According to r²SCAN, Ti3P-type Ta₃Si has an E_form of -0.48 eV/atom. When it is measured, the formation enthalpy is -37 kcal/mol (298 K).
At the r²SCAN level, BaRh₂Ge₂ (Fddd) shows an E_form of -0.77 eV/atom.
At the SevenNet-l3i5 (machine-learned potential) level, NbRuIrCo (Pmmm) shows an E_form of -0.31 eV/atom.
According to r²SCAN, Mg₃InGa₄ (Pmma) has an E_form of -0.05 eV/atom.